Computed values

Within DFT (r2SCAN), cubic In6RuSi2O8 [Fm-3m, no. 225] is found to have a cell volume of 1006 Å³ and a number of atoms in the cell of 68.
trigonal Li6NCl3 [P-3m1, no. 164] was studied in hybrid DFT (HSE06), where its cell volume equals 141.1 Å³, its number of atoms in the cell equals 10 and its volume per atom equals 14.11 Å³.
Within DFT (r2SCAN), rhombohedral ordered Sr0.5Ca0.5F2 [R-3m, no. 166] is found to have a cell volume (hexagonal axes, 18 atoms) of 266.0 Å³.
Within MACE-MPA-0 (machine-learned potential), Pt2PdNiSi4 [Pm] is found to have a cell volume of 115.2 Å³ and a number of formula units Z of 1.
SmCu2Sn2 [P4/nmm] was studied in DFT (PBEsol), where its cell volume (Z = 2) equals 205.6 Å³ and its volume per atom equals 20.56 Å³.
monoclinic Pd2AuCu2 [C2/m, no. 12] was studied in rev-vdW-DF2, where its cell volume (10 atoms) equals 144.4 Å³.
Within DFT (PBEsol), orthorhombic HfAuN [Pmmn, no. 59] is found to have a cell volume of 93.71 Å³ and a number of formula units Z of 2.
trigonal Y2Pt3PdCd2 [P3m1, no. 156] was studied in DFT (PBEsol), where its cell volume (Z = 1) equals 156.2 Å³ and its volume per atom equals 19.53 Å³.